{"compound": "Ga3BN2", "space_group": "P21/c, No. 14", "method": "HSE06 hybrid DFT", "net magnetization [μ_B/atom]": 0.00}
{"compound": "Ba3Se", "space_group": "R-3m", "method": "r²SCAN+rVV10", "net magnetization [μ_B/atom]": 0.00}
{"compound": "potassium nickel palladium oxide (K3NiPd2O6)", "space_group": "C2/m, No. 12", "method": "r²SCAN+U", "net magnetization [μ_B/atom]": 0.25}
{"compound": "intermetallic MnNiIr2", "space_group": "I4/mmm, No. 139", "method": "r2SCAN meta-GGA", "net magnetization [μ_B/atom]": 0.00}
{"compound": "tantalum nickel phosphide (Ta4NiP)", "space_group": "Cccm, No. 66", "method": "r2SCAN meta-GGA", "net magnetization [μ_B/atom]": 0.00}
{"compound": "silver vanadium oxide (Ag7V18O48)", "space_group": "P1, No. 1", "method": "r²SCAN+U", "remark": "the magnetic order is undecided", "net magnetization [μ_B/atom]": 0.01}
{"compound": "Mg27Te16Se7S4", "space_group": "F-43m, No. 216", "method": "r²SCAN+rVV10", "net magnetization [μ_B/atom]": 0.00}
{"compound": "Gd5C2Cl9", "space_group": "P21/c, No. 14", "method": "r²SCAN+rVV10", "net magnetization [μ_B/atom]": 0.44}